Computed values

Formula  Space group  Functional  Computed band gap [eV]  experiment
SnO  Cmce  r²SCAN+rVV10  1.59  SnO (P4/nmm): band gap 0.7 eV (indirect, approximate)
NaCaAs  F4̄3m  optB86b-vdW  1.66  -
Mg₃ZnSe₄  P4̄3m  G0W0 with spin-orbit coupling  3.92  -
Sr7PdGa16Te16Se16  P2  HSEsol  1.46  -
CaMgHf₂O₆  R3̄  r²SCAN  5.62  -
Co₉Si₄B₂  I4̄2m  r²SCAN  0.00  -
C17H15N3OS  P-1  HSE  2.74  -
Pb₂Cu₃B₄O₁₁  P2/c  HSE  3.92  -
C₁₀H₁₂ClNO  P1̄  HSE  4.41  -
MgB4O7  P6122  HSE  9.20  -
Au2F  P4/nmm  HSE  0.00  -
cubic perovskite BaPuO₃  -  r²SCAN+U  1.81  -